{"formula": "CdCsI3", "sg": "No. 12", "xc": "r2SCAN+rVV10", "Cs-site V_zz [×10²¹ V/m²]": 4.27, "EFG asymmetry parameter η at the Cs site": 0.55, "magnitude of the Cs quadrupole coupling constant [MHz]": 0.354, "highest Cs NQR frequency [MHz]": 0.074, "Cd-site V_zz [×10²¹ V/m²]": -5.96, "EFG asymmetry parameter η at the Cd site": 0.96}
{"formula": "La2PSe", "sg": "No. 166", "xc": "r2SCAN with the coupling to phonons", "linear specific heat coefficient at the r2SCAN level [mJ/(mol K²)]": 4.78}